When Nb3Fe3Ni3In2Ga (Imm2) is calculated with PBEsol+DMFT, the γ<sub>el</sub> is 87.19 mJ/(mol K²).

When paramontroseite vanadium dioxide (VO2) (uniaxial strain ∥ [001]: +2%, transverse dimensions constant) is calculated with PBEsol+DMFT, the γ<sub>el</sub> is 28.665 mJ/(mol K²).

We ran r2SCAN meta-GGA on K<sub>4</sub>Ru(NO<sub>2</sub>)<sub>6</sub> (potassium hexanitroruthenate(II)) (R-3) and found that its vibrational entropy at 50 K is 62 J/(mol K), its vibrational entropy at 100 K is 184 J/(mol K), its vibrational entropy at 200 K is 386 J/(mol K), its vibrational entropy at 298 K is 534 J/(mol K), its vibrational entropy at 600 K is 844 J/(mol K) and its vibrational entropy at 1000 K is 1106 J/(mol K).

When PdAg<sub>2</sub>Zn<sub>9</sub> (P-1) is calculated with r2SCAN meta-GGA, the E<sub>hull</sub> is 35 meV atom⁻¹, the cohesive energy is 2.05 eV atom⁻¹, the density of states at the Fermi energy is 0.22 per eV per atom, the unrenormalized Sommerfeld coefficient γ<sub>0</sub> is 6.2 mJ/(mol K²) and the mass density is 8.68 g/cm^3.

We ran r2SCAN meta-GGA on Ca2CrH6 (Fm-3m) and found that its E<sub>hull</sub> is 8 meV atom⁻¹, its cohesive energy is 2.88 eV atom⁻¹, its density of states at the Fermi energy is 0.24 per eV per atom, its unrenormalized Sommerfeld coefficient γ<sub>0</sub> is 5.13 mJ/(mol K²) and its mass density is 2.47 g/cm^3.

When Ti<sub>3</sub>OsIr (P4mm) (double counting: fixed, bands: r2scan, kelvin: 600) is calculated with r²SCAN+DMFT at 600 K with a fixed double counting, the DMFT magnetic-ion character of the band-edge states (lesser of the two edge values, 0 if there is no gap or a broad band defines it) is 0.00 % and the electronic heat capacity coefficient by DMFT is 4.5 mJ/(mol K²).

We ran r2SCAN meta-GGA on LaAgIn<sub>3</sub> (I4mm) and found that its E<sub>hull</sub> is 3 meV atom⁻¹, its cohesive energy is 3.27 eV atom⁻¹, its density of states at the Fermi energy is 0.25 per eV per atom, its unrenormalized Sommerfeld coefficient γ<sub>0</sub> is 3.00 mJ/(mol K²) and its mass density is 7.67 g/cm^3.

When Co<sub>2</sub>RhIr (P4mm) is calculated with r2SCAN meta-GGA, the E<sub>hull</sub> is 66 meV atom⁻¹, the cohesive energy is 5.46 eV atom⁻¹, the density of states at the Fermi energy is 1.10 per eV per atom, the unrenormalized Sommerfeld coefficient γ<sub>0</sub> is 10.40 mJ/(mol K²), the mass density is 13.64 g/cm^3 and the ΔH<sub>f</sub> (incl. SOC) is 0.042 eV atom⁻¹.

We ran r2SCAN meta-GGA on CaGa<sub>2</sub>Se<sub>2</sub>S<sub>2</sub> (Cccm) and found that its vibrational entropy at 50 K is 28.0 J/(mol K), its vibrational entropy at 100 K is 82.6 J/(mol K), its vibrational entropy at 200 K is 171.5 J/(mol K), its vibrational entropy at 298 K is 233.8 J/(mol K), its vibrational entropy at 600 K is 351.4 J/(mol K) and its vibrational entropy at 1000 K is 438.9 J/(mol K).

We ran r²SCAN+U on Sr2InWO6 (P21/c) and found that its Cv (T = 50 K) is 41 J/(mol K), its Cv (T = 100 K) is 101 J/(mol K), its Cv (T = 200 K) is 171 J/(mol K), its Cv (T = 298 K) is 203 J/(mol K), its Cv (T = 600 K) is 235 J/(mol K) and its Cv (T = 1000 K) is 244 J/(mol K).

When Al3MoO6 (Ia-3) is calculated with harmonic phonons (r²SCAN+U, with PBEsol+U's Born charges), the upper limit over lower limit of the lowest-frequency gap in the r2SCAN+U phonon spectrum (set to 1 without a gap) is 1.06, the zero-point vibrational energy (ZPVE) calculated with r2SCAN+U is 82.5 meV atom⁻¹, the phonon entropy at 298 K calculated with r²SCAN+U is 144 J/(mol K) and the vibrational heat capacity C<sub>v</sub> at 298 K from r2SCAN+U harmonic phonons is 170 J/(mol K).

When Pd<sub>5</sub>SbSe<sub>2</sub> (I4/mmm) is calculated with r²SCAN+rVV10, the E<sub>hull</sub> is 69 meV atom⁻¹, the cohesive energy is 4.15 eV atom⁻¹, the density of states at the Fermi energy is 0.55 per eV per atom, the unrenormalized Sommerfeld coefficient γ<sub>0</sub> is 10.40 mJ/(mol K²), the mass density is 9.19 g/cm^3 and the ΔH<sub>f</sub> (incl. SOC) is -0.337 eV atom⁻¹.